Calculated properties

AgYTe2 [R3m] by MS0 -> volume of the conventional unit cell (hexagonal axes) 443.1 Å³, number of atoms in the cell 12